DFT results

[PBEsol, harmonic] Ni2N [P4/mmm]: PBEsol first phonon gap edge ratio (upper/lower, 1 if gapless) = 1.29, ZPE (PBEsol) = 55.2 meV atom⁻¹, vibrational entropy at 298 K (PBEsol) = 73.5 J/(mol K)
[r²SCAN+DMFT at 600 K with a fixed double counting] Fe₂Al₃Si₃ [P2₁/c]: magnetic-ion character at the poorer band edge in DMFT, set to 0 if gapless or if a wide band determines the gap = 0.00 %, electronic heat capacity coefficient by DMFT = 5.44 mJ/(mol K²)
[r²SCAN] CaLa₃Cu₂ [Pmc2₁]: energy above the convex hull = 28 meV atom⁻¹, cohesion energy = 3.69 eV/atom, density of states at the Fermi level = 0.95 per eV per atom, bare Sommerfeld coefficient = 13.44 mJ/(mol K²), crystal density = 5.73 g/cc
[r²SCAN] V₃Ga₂C [P4₁32]: energy above the convex hull = 27 meV atom⁻¹, cohesion energy = 5.02 eV/atom, density of states at the Fermi level = 0.46 per eV per atom, bare Sommerfeld coefficient = 6.54 mJ/(mol K²), crystal density = 7.02 g/cc
[PBEsol+DMFT] TiCo₂In [Fm3̄m]: Sommerfeld coefficient γ = 28.808 mJ/(mol K²)
[PBEsol+DMFT] MnFeGe₂ [P4/mmm], (100) plane strained biaxially by -2.25%: Sommerfeld coefficient γ = 14.216 mJ/(mol K²)
[r²SCAN] V₄InC₃ [P6₃/mmc]: energy above the convex hull = 35 meV atom⁻¹, cohesion energy = 6.02 eV/atom, density of states at the Fermi level = 0.39 per eV per atom, bare Sommerfeld coefficient = 7.36 mJ/(mol K²), crystal density = 6.70 g/cc
[PBEsol+DMFT] Ti₂ZnN MAX phase: Sommerfeld coefficient γ = 5.788 mJ/(mol K²)
[r²SCAN] Ga₂SeS₂ [Imm2]: vib. entropy (50 K) = 18.0 J/(mol K), vib. entropy (100 K) = 52.0 J/(mol K), vib. entropy (200 K) = 111.0 J/(mol K), vib. entropy (298 K) = 154.0 J/(mol K), vib. entropy (600 K) = 236.5 J/(mol K), vib. entropy (1000 K) = 299.0 J/(mol K)
[PBEsol] scheelite ZrGeO₄, P = 5 GPa: lowest optical phonon frequency at Γ (imaginary shown as negative) = 161.8 cm⁻¹, average linear CTE at 300 K = 3.736 10⁻⁶/K, average Grüneisen parameter at 300 K = 0.942, heat capacity at constant pressure (300 K) = 107.22 J/(mol K), absolute entropy at 298.15 K = 94.26 J/(mol K)
[r²SCAN] TaNi₁₄Zn [P4/mmm]: energy above the convex hull = 54 meV atom⁻¹, cohesion energy = 4.74 eV/atom, density of states at the Fermi level = 0.98 per eV per atom, bare Sommerfeld coefficient = 37.1 mJ/(mol K²), crystal density = 10.04 g/cc, DFT+SOC formation energy = -0.082 eV/atom
[r²SCAN] Cu₂O(SeO₃) [P2₁3]: C_V,m at 50 K = 28.0 J/(mol K), C_V,m at 100 K = 64.4 J/(mol K), C_V,m at 200 K = 110.6 J/(mol K), C_V,m at 298 K = 135.8 J/(mol K), C_V,m at 600 K = 162.4 J/(mol K), C_V,m at 1000 K = 170.1 J/(mol K)